First-principles data

According to PET-OMat-S (machine-learned potential), tetragonal C3MoNbTa in P4mm, #99 has a formation energy of -0.34 eV/atom. According to r²SCAN, orthorhombic CaGd3N8Tb4 in Cmmm, #65 has a formation energy of -1.72 eV/atom. At the r²SCAN level, tetragonal Mo4Ta in I4/m, #87 shows a formation energy of -0.11 eV/atom. According to r²SCAN, orthorhombic Bi2CaIrO8 in Cmmm, #65 has a formation energy of -1.29 eV/atom. According to DFT-LDA, rhombohedral Ni5Zn in R32, #155 (remark: doubtful: it includes the strain energy of another functional's geometry) has a formation energy of -0.06 eV/atom. At the r²SCAN level, GdNiZn in P-62m shows a formation energy of -0.38 eV/atom. According to r²SCAN+U+rVV10, monoclinic F3FeH9N3 in P21/c, #14 has a formation energy of -1.01 eV/atom. According to SevenNet-0 (machine-learned potential), cubic perovskite strontium hafnate (started as Pmmm) has a formation energy of -3.40 eV/atom. Experimentally, SrHfO3 (monoclinic) has a formation enthalpy of -1783.6 kJ/mol (298 K). According to r²SCAN+rVV10, Ag2CdSnSe2S2 in Pc has a formation energy of -0.41 eV/atom. According to r²SCAN, orthorhombic Ca2Hg5In in Pmmn, #59 has a formation energy of -0.42 eV/atom. According to r²SCAN+rVV10, monoclinic Bi3Ca8Sb3 in C2, #5 has a formation energy of -1.11 eV/atom. According to r²SCAN, orthorhombic BRe3 in Cmcm, #63 has a formation energy of -0.23 eV/atom. According to r²SCAN, a random alloy of Ge0.755Si0.245 in Fd-3m, #227 has a formation energy of 0.01 eV/atom. According to r²SCAN+rVV10, orthorhombic thallium triborate in P212121, #19 has a formation energy of -2.36 eV/atom. According to r²SCAN, tetragonal Al2GaNi9 in P4/mmm, #123 has a formation energy of -0.38 eV/atom. At the r²SCAN+D3(BJ) level, Hf2SnSe4Te2 in P3m1 shows a formation energy of -1.01 eV/atom.